First-principles data

* SrBi3 [C2/m]: r2SCAN+rVV10 perceptual lightness L* 81, a* value 0.00, CIELAB b* 0.00, C* (CIELAB color) 0.00
* MgTi2TaO6 [R3], -0.8% biaxial strain in the (0001) plane: PBEsol+DMFT largest local d moment surviving at long times in the paramagnet 0.613 μB, max. d-shell μ_inst 1.467 μB, m*/m_band 1.544